According to HSE06, MgAg2SnTeSe3 [Cm, monoclinic] has a unit cell volume of 464.0 Å³ and a number of formula units Z of 2. At the MACE-MPA-0 (machine-learned potential) level, CoNiAl2 [Cmcm, orthorhombic] shows a unit cell volume of 189.1 Å³ and a number of formula units Z of 4. At the r2SCAN+D4 level, K3NaSn3Se8 [P4/nbm, tetragonal] shows a unit cell volume of 913.5 Å³, a number of atoms in the cell of 30 and a volume per atom of 30.45 Å³. According to rVV10, As2Se2IBr [Pm, monoclinic] has a unit cell volume of 174.8 Å³ and a number of formula units Z of 1. According to r2SCAN, LuNiGe3 [Cmmm, orthorhombic] has a unit cell volume (20 atoms) of 346.4 Å³ and a volume per atom of 17.32 Å³. According to SevenNet-0 (machine-learned potential), Pt6Se [R-3m, rhombohedral] has a unit cell volume (hexagonal axes, Z = 3) of 346.7 Å³ and a volume per atom of 16.51 Å³. At the PBEsol level, NaCl-type mercury selenide shows a unit cell volume of 182.6 Å³ and a number of atoms in the cell of 8. At the r2SCAN level, La3Ga2Ge3 [Cmcm] shows a unit cell volume (Z = 4) of 772.2 Å³. At the MACE-MPA-0 (machine-learned potential) level, WFeRu6 [P4/mmm, tetragonal] (remark: not the ground state) shows a unit cell volume of 112.7 Å³, a number of formula units Z of 1 and a volume per atom of 14.08 Å³. At the PBEsol level, antiperovskite Fe3NiN shows a unit cell volume of 51.90 Å³, a number of atoms in the cell of 5 and a volume per atom of 10.38 Å³. According to PBE, Nb2Ta3C5 [C2/m, monoclinic] has a unit cell volume (20 atoms) of 224.6 Å³. According to PBEsol, CdSnF6 [R-3, rhombohedral] has a unit cell volume (hexagonal axes) of 368.4 Å³ and a number of formula units Z of 3. At the PBEsol level, Sc4As2SbSe [P2/m, monoclinic] shows a unit cell volume (8 atoms) of 167.3 Å³ and a volume per atom of 20.92 Å³. At the HSE06+D3 level, ZrICl3 [Pc] shows a unit cell volume of 308.5 Å³ and a number of formula units Z of 2. At the PET-MAD-S 1.6+D3(BJ) (machine-learned potential) level, In4PAs2Sb [Cm] shows a unit cell volume of 460.4 Å³ and a number of atoms in the cell of 16. At the PBEsol level, KTl2Br3 [Immm, orthorhombic] shows a unit cell volume of 422.9 Å³, a number of atoms in the cell of 12 and a volume per atom of 35.24 Å³. According to vdW-DF3-opt2, Ti5ZnAl4 [P4/mmm, tetragonal] has a unit cell volume of 157.3 Å³ and a number of atoms in the cell of 10. At the r2SCAN level, YSc2In3S6 [C2/m, monoclinic] shows a unit cell volume (Z = 2) of 568.2 Å³. According to rVV10, Sn2ZrSe6 [R-3, rhombohedral] has a unit cell volume (hexagonal axes, Z = 3) of 728.7 Å³. According to r2SCAN, Cu3Ga [I4/mmm, tetragonal] has a unit cell volume (Z = 2) of 97.12 Å³ and a volume per atom of 12.14 Å³. According to rigid-ion Morse (force field), Ti3GeO8 [C2, monoclinic] (remark: doubtful) has a unit cell volume (Z = 2) of 543.2 Å³ and a volume per atom of 22.63 Å³. According to optB88-vdW, TiW2 [Fd-3m, cubic] has a unit cell volume of 415.6 Å³ and a number of atoms in the cell of 24. According to HSEsol, Ga2GeSe [I-42d, tetragonal] has a unit cell volume (Z = 4) of 371.8 Å³. According to r2SCAN, AlNbRu2 [P4/mmm, tetragonal] has a unit cell volume (Z = 1) of 58.78 Å³. According to r2SCAN, CuAl3 [I4/mmm, tetragonal] has a unit cell volume of 117.5 Å³, a number of formula units Z of 2 and a volume per atom of 14.69 Å³. At the r2SCAN+rVV10 level, AlGe8Sb [R3m, rhombohedral] shows a unit cell volume (hexagonal axes) of 718.5 Å³ and a number of atoms in the cell of 30. At the r2SCAN+rVV10 level, sodium manganese dioxide [Pmmn, orthorhombic] shows a unit cell volume of 84.96 Å³, a number of formula units Z of 2 and a volume per atom of 10.62 Å³. At the HISS level, TaCrSiC3 [P3m1, trigonal] shows a unit cell volume of 71.89 Å³ and a number of formula units Z of 1. According to r2SCAN, KCaF3 [Pm-3m] has a unit cell volume (5 atoms) of 86.10 Å³. According to r2SCAN, CuHgBeAlTe4 [I-4, tetragonal] has a unit cell volume (Z = 2) of 444.5 Å³ and a volume per atom of 27.78 Å³. At the MACE-MPA-0 (machine-learned potential) level, Pb6STe5 [C2/m, monoclinic] shows a unit cell volume of 815.5 Å³ and a number of atoms in the cell of 24. At the r2SCAN level, TiAlRu2 [P4/mmm, tetragonal] shows a unit cell volume (Z = 1) of 55.40 Å³.